{"formula": "aluminum chloride", "sg": "C2/m, no. 12", "xc": "r2SCAN+rVV10", "energy barrier for interlayer sliding [meV/Å²]": 0.83}